Calculated properties

compound; symmetry; functional; result
CaMg2S3; P-3m1; r²SCAN; formation energy -1.91 eV per atom
Mn₃SnC; Pm-3m; r²SCAN; "field gradient Vzz (C) 0.18 ×10²¹ V/m²; field gradient's asymmetry (C) 0.00"